Computed values

AgPt(PO4)2 [P-1] | r²SCAN | elastic constant (C11) 112 GPa | elastic constant (C12) 21.6 GPa | elastic constant (C13) 22.5 GPa | elastic constant (C22) 101 GPa | elastic constant (C23) 21.3 GPa | elastic constant (C33) 46.8 GPa
Cu4SnSiS6 [#8], -3.6% (001) biaxial strain, out-of-plane dimension fixed | PET-OMat-S (machine-learned potential) | lowest optical phonon at the zone centre (negative if imaginary) 53.79 cm⁻¹
Y3Rh3Ga8 [Immm] | r²SCAN | colour CIELAB (L*) 77 | colour CIELAB (a*) 3 | colour CIELAB (b*) 0.00 | colour CIELAB (C*) 3
Mn13Co2 [C2/m], at 2.5 GPa | CHGNet 0.3.0 (machine-learned potential) | volume 10.5 Å³ per atom